First-principles data

Task: estimate the r²SCAN result for tetragonal Ba1 Co1 La2 S5 [I4/mcm, #140].
Answer: average net Bader charge per Ba atom 1.54 e, average net Bader charge per La atom 1.90 e, average net Bader charge per Co atom 0.89 e and average net Bader charge per S atom -1.25 e

Q: What does r²SCAN give for trigonal Ca1 F9 Mg2 Rb3 [P-3m1, #164]?
A: The average net Bader charge per Rb atom is 0.89 e, the average net Bader charge per Ca atom is 1.66 e, the average net Bader charge per Mg atom is 1.80 e and the average net Bader charge per F atom is -0.88 e.

Task: estimate the r2SCAN+U result for CeTiO3Br [C2/m].
Answer: average net Bader charge per Ce atom 2.12 e, average net Bader charge per Ti atom 2.38 e, average net Bader charge per O atom -1.26 e and average net Bader charge per Br atom -0.74 e

Q: What does r²SCAN give for Sc3CuIn3Si2 [P-62m]?
A: The average net Bader charge per Sc atom is 1.49 e, the average net Bader charge per Cu atom is -0.76 e, the average net Bader charge per In atom is -0.25 e and the average net Bader charge per Si atom is -1.47 e.

Task: estimate the r²SCAN result for orthorhombic Ca1 Cu1 Zn4 [Pmma, #51].
Answer: average net Bader charge per Ca atom 1.36 e, average net Bader charge per Cu atom -0.57 e and average net Bader charge per Zn atom -0.20 e

Q: What does r2SCAN+U give for trigonal Al1 F9 V2 [P-3m1, #164]?
A: The average net Bader charge per Al atom is 2.66 e, the average net Bader charge per V atom is 2.19 e and the average net Bader charge per F atom is -0.78 e.

Q: What does r²SCAN give for hexagonal Ru1 Sn2 Ti6 [P-62m, #189]?
A: The average net Bader charge per Ti atom is 1.00 e, the average net Bader charge per Ru atom is -2.59 e and the average net Bader charge per Sn atom is -1.70 e.

Q: What does r²SCAN give for tetragonal F1 H2 Rb1 Sr1 [P4/mmm, #123]?
A: The average net Bader charge per Rb atom is 0.85 e, the average net Bader charge per Sr atom is 1.57 e, the average net Bader charge per H atom is -0.77 e and the average net Bader charge per F atom is -0.88 e.